DFT results

Calculations on SrLa3 (P4/mmm) with r2SCAN yield a plasma frequency of 2.95 eV, a root mean square (RMS) electron velocity on the Fermi surface of 3.13 ×10⁵ m/s, a ρ_0 × λ of 18.9 ×10⁻¹⁶ Ω m², a lowest free-carrier plasma energy of 1.82 eV, a ħω_p (max) of 3.38 eV and a ρλ along the most favorable axis of 14.7 ×10⁻¹⁶ Ω m².
Calculations on FeRh4CuAl2 (P4/mmm) with r2SCAN yield a plasma frequency of 4.58 eV, a root mean square (RMS) electron velocity on the Fermi surface of 5.19 ×10⁵ m/s, a ρ_0 × λ of 14.7 ×10⁻¹⁶ Ω m², a lowest free-carrier plasma energy of 4.48 eV, a ħω_p (max) of 4.63 eV and a ρλ along the most favorable axis of 14.6 ×10⁻¹⁶ Ω m².
With r2SCAN+rVV10, we obtain for CaAuBi2 (I4/mmm) a plasma frequency of 4.66 eV, a root mean square (RMS) electron velocity on the Fermi surface of 6.87 ×10⁵ m/s, a ρ_0 × λ of 16.9 ×10⁻¹⁶ Ω m², a lowest free-carrier plasma energy of 3.90 eV, a ħω_p (max) of 5.00 eV and a ρλ along the most favorable axis of 15.1 ×10⁻¹⁶ Ω m².
With r2SCAN, we obtain for Ti2MoMn3 (P4/mmm) a plasma frequency of 4.61 eV, a root mean square (RMS) electron velocity on the Fermi surface of 5.11 ×10⁵ m/s, a ρ_0 × λ of 12.6 ×10⁻¹⁶ Ω m², a lowest free-carrier plasma energy of 4.06 eV, a ħω_p (max) of 4.86 eV and a ρλ along the most favorable axis of 11.5 ×10⁻¹⁶ Ω m².